Task: estimate the HSE result for the (110) facet of ordered InAs0.5P0.5 [I-42d, #122] (top layer In2AsP, then In2AsP, from the bulk band edges).
Answer: surface ionization energy 5.4 eV

Q: What does HSE give for the (010) facet of triclinic La2W2O9 (top layer 2 O, then La, from the bulk band edges)?
A: The surface ionization energy is 7.6 eV.

Q: What does HSE give for the (11-20) surface of KAuCl2 [P63/mmc] (7.4 Å film)?
A: The surface ionization energy is 6.6 eV.

Q: What does r2SCAN+U give for the (110) facet of cubic nickel oxide (top layer NiO, then NiO, from the bulk band edges)?
A: The surface ionization energy is 5.8 eV.
Measurements on NiO (Fm-3m) find a surface ionisation energy of 5.4 eV.

Task: estimate the HSE result for the (100) facet of indium antimonide (top layer a half layer of In, then Sb, from the bulk band edges).
Answer: surface ionization energy 4.6 eV
Experiment gives InSb (F-43m) a surface ionisation energy of 4.77 eV (photothreshold).

Q: What does r2SCAN+rVV10 give for the (10-1) surface of TeO2 [P-1] (ending in O over Te, from the bulk band edges)?
A: The surface ionization energy is 6.1 eV.

Task: estimate the r²SCAN result for the (01-15) facet of 3R-copper gallium oxide (top layer a half layer of Cu, then O, from the bulk band edges).
Answer: surface ionization energy 4.7 eV

Task: estimate the r²SCAN result for the (010) surface of Sr2InAlS5 [Cmc21] (ending in half a plane of S over S, from the bulk band edges).
Answer: surface ionization energy 6.8 eV

Q: What does r²SCAN give for the (110) facet of alpha-copper pyrovanadate?
A: The surface ionization energy is 7.6 eV.

Q: What does r2SCAN+U give for the (110) facet of Ba2NiRhO6 [Fm-3m, #225] (top layer 2 O, then Ba2NiRhO2, from the bulk band edges)?
A: The surface ionization energy is 6.1 eV.

Q: What does HSE give for the (001) surface of γ-MnO2 [C2/m] (ending in O over O and Mn, from the bulk band edges)?
A: The surface ionization energy is 8.9 eV.

Task: estimate the HSE result for the (010) facet of wurtz-stannite Cu2MnSiS4 (top layer 2 S, then 2 Cu, from the bulk band edges).
Answer: surface ionization energy 5.9 eV

Task: estimate the r²SCAN result for the (120) surface of BeGeN2 [Pna21].
Answer: surface ionization energy 5.5 eV

Task: estimate the HSE result for the (01-11) facet of Sr3HfTi2O9 [P-3m1, #164] (top layer Sr3O3, then HfTi2O6, from the bulk band edges).
Answer: surface ionization energy 4.8 eV

Q: What does HSE give for the (112) facet of Ag2HgGeTe4 [I-4, #82] (top layer Te, then Ag2HgGe, from the bulk band edges)?
A: The surface ionization energy is 6.0 eV.

Task: estimate the r2SCAN+U result for the (100) facet of manganese orthosilicate olivine (top layer Mn, then 2 O, from the bulk band edges).
Answer: surface ionization energy 4.8 eV